DFT results

We ran MACE-MPA-0+D3(BJ) (machine-learned potential) on PtZr2S3Se3 (space group R3) and found that its volume of the unit cell (hexagonal axes, Z = 3) is 606.6 Å³.
When TiCoPd3Si10 (space group R3m) is calculated with PET-OMat-S (machine-learned potential), the volume of the unit cell (hexagonal axes) is 701.0 Å³ and the number of formula units Z is 3.
We ran PBE+D3(BJ) on BiSbS2Te (space group P2/m) and found that its volume of the unit cell (10 atoms) is 271.3 Å³.
When Zn4Te2SSe (space group Amm2) is calculated with DFT-PBEsol, the volume of the unit cell (16 atoms) is 387.8 Å³.
We ran DFT-r2SCAN on LiOH (space group P213) and found that its volume of the unit cell (12 atoms) is 92.04 Å³.
We ran SCAN+rVV10 on YMnPtP2 (space group I-4m2) and found that its volume of the unit cell is 148.0 Å³ and its number of formula units Z is 2.
We ran PBE+rVV10L on LiRh (space group P-6m2) and found that its volume of the unit cell is 26.44 Å³ and its number of atoms in the cell is 2.
We ran r²SCAN+U on Fe5O8 (space group P4332) and found that its volume of the unit cell is 578.8 Å³ and its number of atoms in the cell is 52.
We ran DFT-PBEsol on GeNb2O7 (space group C2/c) and found that its volume of the unit cell (Z = 4) is 442.4 Å³.
We ran SOGGA on Bi6Sb4SeS (space group C2/m) and found that its volume of the unit cell is 695.5 Å³, its number of formula units Z is 2 and its volume per atom is 28.98 Å³.
When Re3Te4Cl (space group P-1) is calculated with r²SCAN+rVV10, the volume of the unit cell (Z = 2) is 406.6 Å³.
We ran PET-OMAD-S+D3(BJ) (machine-learned potential) on AgHS (space group Aem2) (remark: doubtful: it relaxed to a cell whose proportions differ from the given one's by over 8%) and found that its volume of the unit cell is 193.5 Å³ and its number of formula units Z is 4.
When CdZn3S2Te2 (space group P-4m2) is calculated with DFT-PBE, the volume of the unit cell is 208.0 Å³ and the number of formula units Z is 1.
When NbPtGa (space group F-43m) is calculated with DFT-r2SCAN, the volume of the unit cell (Z = 4) is 219.0 Å³ and the volume per atom is 18.25 Å³.
When KIO3 (space group R3c) is calculated with optPBE-vdW, the volume of the unit cell (hexagonal axes, Z = 6) is 545.4 Å³ and the volume per atom is 18.18 Å³.
When CdP2 (space group Pna21) is calculated with DFT-PBE, the volume of the unit cell (Z = 4) is 287.2 Å³.
When Sc2ZnAl3 (space group R-3m) is calculated with BEEF-vdW, the volume of the unit cell (hexagonal axes, Z = 3) is 320.6 Å³ and the volume per atom is 17.81 Å³.
We ran DFT-PBEsol on PdSn4 (space group Ccce) and found that its volume of the unit cell is 471.2 Å³ and its number of atoms in the cell is 20.
We ran GFN1-xTB (tight binding) on 1T-PtS2 and found that its volume of the unit cell (3 atoms) is 48.33 Å³.
We ran DFT-PBEsol on K2YCoO4 (space group Pm) and found that its volume of the unit cell is 116.7 Å³ and its number of formula units Z is 1.
We ran PET-OMat-S (machine-learned potential) on Hf2TiSi2 (space group C2/m) and found that its volume of the unit cell (20 atoms) is 350.4 Å³.
We ran PET-OMAD-S (machine-learned potential) on KNa3H4 (space group Pm-3m) and found that its volume of the unit cell is 129.4 Å³ and its number of atoms in the cell is 8.
We ran MACE-MPA-0 (machine-learned potential) on Ni3Zn (space group P4/mmm) and found that its volume of the unit cell is 45.94 Å³, its number of atoms in the cell is 4 and its volume per atom is 11.49 Å³.
When WMo2S3Te3 (space group Cm) is calculated with r²SCAN+D3(BJ), the volume of the unit cell is 383.3 Å³, the number of atoms in the cell is 18 and the volume per atom is 21.30 Å³.
When Pt5NiAu4 (space group P4/mmm) is calculated with BEEF-vdW, the volume of the unit cell (10 atoms) is 164.7 Å³.
When ZrRu3C (space group Pm-3m) is calculated with DFT-r2SCAN, the volume of the unit cell is 67.55 Å³ and the number of atoms in the cell is 5.
When Fe3Co8NiPd (space group Cm) is calculated with DFT-PBEsol, the volume of the unit cell (Z = 2) is 284.8 Å³.
When In6Al3GaP10 (space group Pm) is calculated with SOGGA, the volume of the unit cell (20 atoms) is 460.8 Å³ and the volume per atom is 23.04 Å³.
We ran DFT-PBEsol on half-Heusler ScPdSb (space group F-43m) and found that its volume of the unit cell (Z = 4) is 249.3 Å³ and its volume per atom is 20.78 Å³.
When ZrTi2NbN4 (space group Cmmm) is calculated with DFT-PBE, the volume of the unit cell (Z = 2) is 171.1 Å³ and the volume per atom is 10.69 Å³.
When PtAg (space group R-3m) is calculated with DFT-r2SCAN, the volume of the unit cell (hexagonal axes) is 192.7 Å³ and the number of formula units Z is 6.
We ran DFT-r2SCAN on Ta6Zr6PdPt3 (space group R3) and found that its volume of the unit cell (hexagonal axes) is 892.4 Å³, its number of formula units Z is 3 and its volume per atom is 18.59 Å³.